When PbCaSeO6 [P312] is calculated with SevenNet-l3i5 (machine-learned potential), the K0 is 89 GPa.

When AlGaZnTi [Pmmm] is calculated with r2SCAN meta-GGA, the K0 is 118 GPa.